DFT results

| compound | symmetry | functional | remark | result |
|---|---|---|---|---|
| In4AsSb3 | R3m | DFT (LDA) | - | unit-cell volume (hexagonal axes, 24 atoms) 772.6 Å³; volume per atom 32.19 Å³ |
| tetragonal niobium monoarsenide (NbAs) | I41md | DFT-PBE | - | unit-cell volume (8 atoms) 142.5 Å³ |
| tetragonal Cu5ZnSe | P4/mmm | SevenNet-l3i5 (machine-learned potential) | - | unit-cell volume (7 atoms) 96.99 Å³ |
| CuMg2AlS4 | I-4 | DFT-PBEsol | - | unit-cell volume (Z = 2) 323.2 Å³; volume per atom 20.20 Å³ |
| monoclinic BiSbS3 | Cm | rev-vdW-DF2 | - | unit-cell volume 501.0 Å³; number of atoms in the cell 20 |
| IrCo3Ni4Ge4 | P3m1 | MACE-MPA-0 (machine-learned potential) | - | unit-cell volume 147.4 Å³; number of formula units Z 1 |
| cubic LiNbOsPb | F-43m | MACE-MPA-0+D3(BJ) (machine-learned potential) | - | unit-cell volume (16 atoms) 258.9 Å³ |
| orthorhombic LaHg3Si | Fmm2 | DFT (r2SCAN) | - | unit-cell volume (Z = 4) 473.3 Å³ |
| cubic Mg2Sc6CO | Fm-3m | SevenNet-0 (machine-learned potential) | - | unit-cell volume (40 atoms) 736.1 Å³; volume per atom 18.40 Å³ |
| monoclinic Si(BO3)Cl | Cc | r²SCAN+rVV10 | - | unit-cell volume 388.6 Å³; number of atoms in the cell 24; volume per atom 16.19 Å³ |
| orthorhombic InGaAl2N4 | Pmm2 | DFT-PBE | - | unit-cell volume 94.04 Å³; number of formula units Z 1; volume per atom 11.76 Å³ |
| 1T'-molybdenum(IV) telluride | - | r²SCAN+rVV10 | - | unit-cell volume 312.7 Å³; number of formula units Z 4 |
| tetragonal CaY2Pt3 | P4/mmm | optB88-vdW | - | unit-cell volume (6 atoms) 128.4 Å³ |
| D022 HfAl3 | I4/mmm | DFT-PBEsol | - | unit-cell volume 135.5 Å³; number of atoms in the cell 8 |
| hexagonal tantalum(IV) telluride (TaTe2) | P63/mmc | vdW-DF-C09 | - | unit-cell volume 159.4 Å³; number of atoms in the cell 6 |
| LaZrN2 | R-3m | DFT (r2SCAN) | - | unit-cell volume (hexagonal axes) 175.4 Å³; number of formula units Z 3 |
| Zr3SiO8 | I-42m | DFT (r2SCAN) | - | unit-cell volume 258.0 Å³; number of formula units Z 2 |
| HfNb3C2As2 | P3m1 | DFT (r2SCAN) | - | unit-cell volume 117.4 Å³; number of atoms in the cell 8; volume per atom 14.67 Å³ |
| cubic Tl2NiVF6 | Fm-3m | r²SCAN+U | - | unit-cell volume 568.0 Å³; number of atoms in the cell 40 |
| orthorhombic ordered Mg0.25Zn0.75F2 | Immm | DFT-PBEsol | - | unit-cell volume (24 atoms) 275.3 Å³ |
| SnO2 | P6222 | vdW-DF-cx | - | unit-cell volume 203.0 Å³; number of atoms in the cell 9 |
| La2Co2ZnCd | P-3m1 | DFT (r2SCAN) | doubtful: a missing or small moment may come from starting with too little spin, or none | unit-cell volume 261.6 Å³; number of atoms in the cell 12 |
| orthorhombic La3Mg2Ag3Cd | Amm2 | DFT (r2SCAN) | - | unit-cell volume (Z = 2) 467.8 Å³ |
| orthorhombic YCo2B2 | Fddd | DFT (r2SCAN) | - | unit-cell volume (Z = 8) 475.4 Å³; volume per atom 11.88 Å³ |